Task: estimate the r2SCAN meta-GGA result for Ce5Th3N8 [R-3m].
Answer: energy above hull 2 meV/atom, cohesive energy 6.48 eV/atom, states at Fermi level 0.75 per eV per atom, unenhanced Sommerfeld coefficient 28.2 mJ/(mol K²), density 9.24 g/cm³ and formation energy with spin-orbit coupling -1.729 eV/atom

Q: What does PBEsol+DMFT give for ReVS₃Te [P3m1]?
A: The electronic heat capacity coefficient γ is 27.288 mJ/(mol K²).

Q: What does r2SCAN meta-GGA give for MgYPdAg [F-43m]?
A: The lowest optical phonon at the zone centre (negative if imaginary) is 70.01 cm⁻¹, the mean linear thermal expansion coefficient at 300 K is 17.33 10⁻⁶/K, the mean Grüneisen parameter at 300 K is 2.123, the heat capacity at constant pressure at 300 K is 101.12 J/(mol K) and the entropy at 298.15 K is 172.12 J/(mol K).

Task: estimate the r2SCAN meta-GGA result for amorphous Ni74B26 (remark: a learned potential made the glass).
Answer: vibrational entropy at 300 K 2.92 k_B per atom and zero-point energy 51.3 meV/atom

Task: estimate the r2SCAN meta-GGA result for B2 AgZn.
Answer: vibrational entropy (50 K) 14.6 J/(mol K), vibrational entropy (100 K) 37.0 J/(mol K), vibrational entropy (200 K) 67.6 J/(mol K), vibrational entropy (298 K) 86.6 J/(mol K), vibrational entropy (600 K) 121.0 J/(mol K) and vibrational entropy (1000 K) 146.4 J/(mol K)

Task: estimate the PBEsol+DMFT result for the (110) surface of Rb2NaRuF6 [Fm-3m] (9.0 Å film) (remark: doubtful: the result may have an error that comes from the set-up or the analysis).
Answer: electronic heat capacity coefficient γ 42.59 mJ/(mol K²)

Task: estimate the r2SCAN meta-GGA result for MnZnSb [P2₁/m].
Answer: energy above hull 38 meV/atom, states at Fermi level 0.40 per eV per atom, unenhanced Sommerfeld coefficient 2.82 mJ/(mol K²), density 7.09 g/cm³ and formation energy with spin-orbit coupling -0.124 eV/atom
As measured, MnZnSb (ZrSiSe type, P4/nmm) has a density of 7.11 g/cm³ (refined occupancies Mn 0.889, Zn 0.942, X-ray diffraction).

Task: estimate the r2SCAN meta-GGA result for CrNiB [C2/m].
Answer: energy above hull 31 meV/atom, cohesive energy 5.05 eV/atom, states at Fermi level 0.43 per eV per atom, unenhanced Sommerfeld coefficient 3.03 mJ/(mol K²) and density 7.22 g/cm³

Task: estimate the PBEsol+DMFT result for CsTiSe₂ [C2/c] (-2% biaxial strain parallel to (100)).
Answer: electronic heat capacity coefficient γ 22.436 mJ/(mol K²)

Task: estimate the PBEsol+DMFT result for IrCoNi₂Al₄ [Cm].
Answer: electronic heat capacity coefficient γ 14.496 mJ/(mol K²)

Task: estimate the r2SCAN meta-GGA result for CrRhPd2 [P4/mmm].
Answer: energy above hull 74 meV/atom, cohesive energy 4.37 eV/atom, states at Fermi level 1.24 per eV per atom, unenhanced Sommerfeld coefficient 11.68 mJ/(mol K²) and density 10.63 g/cm³

Task: estimate the r2SCAN meta-GGA result for CaCuIrO₅ [P1].
Answer: energy above hull 66 meV/atom, cohesive energy 4.80 eV/atom, states at Fermi level 0.31 per eV per atom, unenhanced Sommerfeld coefficient 5.84 mJ/(mol K²), density 6.52 g/cm³ and formation energy with spin-orbit coupling -1.403 eV/atom

Q: What does r2SCAN meta-GGA give for Zr(C₂O₄)(OH)₂ [C2/c]?
A: The isochoric heat capacity (50 K) is 21 J/(mol K), the isochoric heat capacity (100 K) is 57 J/(mol K), the isochoric heat capacity (200 K) is 114 J/(mol K), the isochoric heat capacity (298 K) is 152 J/(mol K), the isochoric heat capacity (600 K) is 210 J/(mol K) and the isochoric heat capacity (1000 K) is 239 J/(mol K).

Task: estimate the DFT (PBEsol) result for BaCa₃Pd [Pm-3m].
Answer: lowest optical phonon at the zone centre (negative if imaginary) 40.10 cm⁻¹, mean linear thermal expansion coefficient at 300 K 13.43 10⁻⁶/K, mean Grüneisen parameter at 300 K 0.903, heat capacity at constant pressure at 300 K 126.05 J/(mol K) and entropy at 298.15 K 231.25 J/(mol K)

Q: What does PBEsol+DMFT give for MgNbZn₂ [P4/mmm]?
A: The electronic heat capacity coefficient γ is 2.956 mJ/(mol K²).

Q: What does r2SCAN meta-GGA give for SrAgGe [P-6m2]?
A: The energy above hull is 31 meV/atom, the cohesive energy is 3.32 eV/atom, the states at Fermi level is 0.36 per eV per atom, the unenhanced Sommerfeld coefficient is 2.58 mJ/(mol K²) and the density is 5.97 g/cm³.

Q: What does r2SCAN meta-GGA give for Sc₂FeAgC [P4/mmm]?
A: The energy above hull is 29 meV/atom, the cohesive energy is 5.02 eV/atom, the states at Fermi level is 0.34 per eV per atom, the unenhanced Sommerfeld coefficient is 4.00 mJ/(mol K²) and the density is 5.61 g/cm³.

Q: What does r2SCAN meta-GGA give for Y3Si4 [Cmcm]?
A: The energy above hull is 43 meV/atom, the cohesive energy is 5.19 eV/atom, the states at Fermi level is 0.29 per eV per atom, the unenhanced Sommerfeld coefficient is 4.83 mJ/(mol K²) and the density is 4.37 g/cm³.

Q: What does PBEsol+DMFT give for the (100) facet of orthorhombic perovskite SrNbO₃ (5.7 Å thick)?
A: The electronic heat capacity coefficient γ is 7.385 mJ/(mol K²).

Task: estimate the r2SCAN meta-GGA result for Ba₆Ag₅Au [Cmmm].
Answer: energy above hull 37 meV/atom, cohesive energy 2.82 eV/atom, states at Fermi level 0.93 per eV per atom, unenhanced Sommerfeld coefficient 26.4 mJ/(mol K²), density 6.44 g/cm³ and formation energy with spin-orbit coupling -0.316 eV/atom

Q: What does PBEsol+DMFT give for Zr2IrRu3 [R-3m] (-0.75% biaxial strain in the (0001) plane)?
A: The electronic heat capacity coefficient γ is 25.236 mJ/(mol K²).

Q: What does r2SCAN meta-GGA give for TiTaPt₆ [P4/mmm]?
A: The energy above hull is 82 meV/atom, the cohesive energy is 6.60 eV/atom, the states at Fermi level is 0.75 per eV per atom, the unenhanced Sommerfeld coefficient is 14.16 mJ/(mol K²), the density is 18.88 g/cm³ and the formation energy with spin-orbit coupling is -0.745 eV/atom.

Q: What does PBEsol+DMFT give for TaNbZn₆ [Pmm2]?
A: The electronic heat capacity coefficient γ is 11.536 mJ/(mol K²).

Q: What does r2SCAN meta-GGA give for MnSc₂S₄ [Fd-3m]?
A: The isochoric heat capacity (50 K) is 29.4 J/(mol K), the isochoric heat capacity (100 K) is 84.7 J/(mol K), the isochoric heat capacity (200 K) is 140.0 J/(mol K), the isochoric heat capacity (298 K) is 157.5 J/(mol K), the isochoric heat capacity (600 K) is 170.1 J/(mol K) and the isochoric heat capacity (1000 K) is 172.9 J/(mol K).